At the DFT-r2SCAN level, NbPdO4 (I4/mcm) shows an E_form of -1.75 eV per atom.
At the DFT-r2SCAN level, Gd7O12 (R-3) shows a density of electronic states at ε_F of 0.50 per eV per atom.
According to DFT-PBEsol, the (100) surface of Zr5Cu2Al (I4/mmm) (4.3 Å film) has a surface energy per unit area of 1.66 J/m^2.
At the DFT-HSE06 level, RbK2LiCl4 (Cmcm) shows a calculated band-gap energy of 6.36 eV.